Calculated properties

| crystal | symmetry | theory | wavelength of the reflectance dip [nm] | R_min at the reflectivity dip [%] |
|---|---|---|---|---|
| MnNiRhAl | F-43m | DFT-r2SCAN | 450 | 39 |